| formula | symmetry | functional | remark | result |
|---|---|---|---|---|
| Ge3Sn | Fm-3m | r²SCAN | - | unit cell volume 330.8 Å³; number of formula units Z 4 |
| ordered MgS0.5Te0.5 | P3m1, No. 156 | BEEF-vdW | - | cell volume V (4 atoms) 114.3 Å³; volume per atom 28.57 Å³ |
| Li3B13N14 | Pm, No. 6 | r²SCANh | - | conventional cell volume (Z = 1) 273.3 Å³ |
| FeOCl-type zirconium nitride iodide | - | r²SCAN+D3 | - | unit cell volume 145.8 Å³; number of formula units Z 2 |
| TiZrNiSi3 (titanium zirconium nickel silicide) | Amm2, No. 38 | r²SCAN | - | conventional cell volume (Z = 2) 181.8 Å³ |
| CsRuGe (cesium ruthenium germanide) | P4/nmm, No. 129 | PBE | - | unit-cell volume 235.9 Å³; number of formula units Z 2 |
| NiAs-type beryllium selenide | - | PBEsol+D3 | - | unit cell volume 56.89 Å³; number of atoms in the cell 4 |
| Cs2MgZnAg2Se4 | C222 | N12 | - | unit cell volume (20 atoms) 592.8 Å³ |
| BaPb4Te5 (barium lead telluride) | Immm, No. 71 | PET-MAD-S 1.6 (machine-learned potential) | - | cell volume (20 atoms) 735.5 Å³ |
| Li8As2Po | Immm | r²SCAN | - | unit cell volume (Z = 2) 375.3 Å³ |
| HfZr7C5N3 | Cm, No. 8 | PBEsol | - | unit cell volume 394.2 Å³; number of formula units Z 2; volume per atom 12.32 Å³ |
| PdAlTe2 (palladium aluminum telluride) | R-3m, No. 166 | r²SCAN+rVV10 | - | volume of the unit cell (hexagonal axes, 24 atoms) 614.2 Å³; volume per atom 25.59 Å³ |
| AgZn2InS4 | I-42m | r²SCAN+rVV10 | - | volume of the unit cell 346.3 Å³; number of formula units Z 2 |
| HfPtSi2 (hafnium platinum silicide) | Pmc2_1, No. 26 | LDA | doubtful: it relaxed to a cell whose proportions differ from the given one's by over 8% | unit-cell volume (8 atoms) 125.8 Å³ |
| Cs2NaBP2 | C2/m | r²SCAN+rVV10 | - | cell volume (Z = 4) 749.0 Å³; volume per atom 31.21 Å³ |
| ordered Ta0.5Nb0.5Bi | Imm2, No. 44 | LAK | - | conventional cell volume 193.0 Å³; number of atoms in the cell 8; volume per atom 24.13 Å³ |
| KCu3WS4 (potassium copper tungsten sulfide) | P2_1, No. 4 | r²SCAN | - | unit-cell volume 1262 Å³; number of atoms in the cell 54; volume per atom 23.37 Å³ |
| CsTi(SO4)2 | P-1, No. 2 | r²SCAN+U | - | unit cell volume (12 atoms) 189.4 Å³; volume per atom 15.78 Å³ |
| Nd-Au-Sn compound NdAuSn | P6_3mc, No. 186 | MACE-MPA-0 (machine-learned potential) | - | volume of the conventional unit cell (Z = 2) 152.3 Å³ |
| In4N2PSb | P3m1, No. 156 | HSE06 | - | volume of the unit cell (8 atoms) 175.2 Å³ |
| MgZnO2 | Pmc21 | PBE | - | unit cell volume 98.19 Å³; number of formula units Z 2; volume per atom 12.27 Å³ |
| InAlO3 (indium aluminum oxide) | Cm, No. 8 | MACE-MPA-0 (machine-learned potential) | - | cell volume V (Z = 4) 235.9 Å³; volume per atom 11.79 Å³ |
| Nowotny–Juza lithium zinc phosphide | - | PBEsol | - | volume of the unit cell 183.1 Å³; number of formula units Z 4 |
| BaPb4S5 (barium lead sulfide) | Immm, No. 71 | r²SCAN+rVV10 | - | cell volume V (20 atoms) 549.6 Å³ |